DFT results

When α-OsP4 is calculated with DFT (r2SCAN) (remark: without LO-TO splitting), the highest phonon wavenumber at q = 0 (without LO–TO splitting) is 532 1/cm. When undoped CdIn2Se4 (α, P-42m) is measured, the band gap is 1.51 eV (300 K, indirect, absorption). When a substitutional tin impurity at the indium site in CdIn2Se4 (I4_1/amd) (1 in 8) is calculated with r²SCAN+rVV10, the theoretical largest spacing between adjacent energy levels near the Fermi level is 0.427 eV and the theoretical HOMO-LUMO energy gap ΔE_HL is 0.000 eV. When ScAg3Zn4 (P4/mmm) is calculated with DFT (r2SCAN), the absorptive part of the interband relative permittivity at 0.5 eV is 52, the absorptive part of the interband relative permittivity at 0.75 eV is 53, the absorptive part of the interband relative permittivity at 1 eV is 46, the absorptive part of the interband relative permittivity at 1.25 eV is 30, the absorptive part of the interband relative permittivity at 1.5 eV is 20 and the absorptive part of the interband relative permittivity at 2 eV is 15. When HfZrAg3 (P4/nmm) is calculated with DFT (r2SCAN), the number of electrons per f.u. not assigned to any atom is 0.05.